DFT results

When monoclinic Sr₂MgWO₆ in P2₁/c is calculated with PET-MAD corrected by r2SCAN, by thermodynamic integration, the melting point is 2252 K, the enthalpy of fusion from a DFT-corrected potential is 234 kJ/mol and the ΔV/V on melting (DFT-corrected MLIP) is 27.5 %. When monoclinic MoAl₄ in C2 is calculated with PET-MAD corrected by r2SCAN, by thermodynamic integration, the melting point is 1626 K, the enthalpy of fusion from a DFT-corrected potential is 115.0 kJ/mol and the ΔV/V on melting (DFT-corrected MLIP) is 9.3 %. Experiment gives MoAl4 (Cm) a melting point of 1130 °C, or 1403 K (incongruent). We ran PET-MAD corrected by r2SCAN, by thermodynamic integration on orthorhombic Na₂ZnF₄ in Pbam and found that its melting point is 872 K, its enthalpy of fusion from a DFT-corrected potential is 67.9 kJ/mol and its ΔV/V on melting (DFT-corrected MLIP) is 11.8 %. When wolframite-type ScTaO4 in P2/c is calculated with PET-MAD corrected by r2SCAN, by thermodynamic integration, the melting point is 2002 K, the enthalpy of fusion from a DFT-corrected potential is 122.4 kJ/mol and the ΔV/V on melting (DFT-corrected MLIP) is 11.1 %. In the lab, it shows a melting point of 2340 °C.